Simulation summary

r²SCAN+rVV10 run on monoclinic YZnCl₅ (C2/c) finished: average partial charge on yttrium by Bader partitioning = 2.20 e, average partial charge on zinc by Bader partitioning = 1.20 e, average partial charge on chlorine by Bader partitioning = -0.68 e
HSE06 hybrid DFT run on C14H18Cl3NO2S (P21) finished: theoretical minimum direct energy gap = 4.83 eV, theoretical band gap in the presence of spin-orbit coupling = 4.83 eV
r2SCAN meta-GGA run on cubic HfNH (F4̄3m) (remark: without LO-TO splitting) finished: maximum zone-center phonon frequency (no LO-TO splitting) = 1192 cm^-1
r²SCAN+rVV10 run on C18H36La2O18S6 (P-1), (01-1) surface, ending in H (out of CH2) over H (out of H2S), half a plane of H, HS (out of H2S), O, CH (out of CH2) and CO finished: outward displacement of the outermost H atoms relative to the slab centre = 0.06 Å
r2SCAN meta-GGA run on tetragonal Sr₂Cu₃AuGa₄ (P4̄m2) finished: DOS at EF = 0.43 per eV per atom
AMSET without the carriers' screening of phonons (r²SCAN's bands fitted to HSE06's, with spin-orbit coupling) run on orthorhombic Zn₅Te₄S (Imm2) finished: ratio of POP to total scattering rate for electrons in the pristine crystal at T = 600 K = 96 %, AMSET n-type PF_best/PF_worst at 600 K and the optimal doping for the best axis = 1.3, (S²σ)_max along the best-performing axis (n-type, T = 600 K, AMSET) = 5.2 μW/(cm K²), electron conductivity σn at 600 K (10¹⁹ electrons/cm³, AMSET) = 171 S/cm, μn from AMSET at 600 K and 10¹⁹ electrons/cm³ = 107 cm2/V·s
r²SCAN+rVV10 run on monoclinic Cs₂LiNp₂S₆ (C2/m) finished: magnetic moment = 0.45 μB/atom
DFT (PBEsol) run on orthorhombic Co₅Al (Cmmm) finished: EPC constant λ for minority-spin electrons = 0.99, λtr (minority spin) = 1.08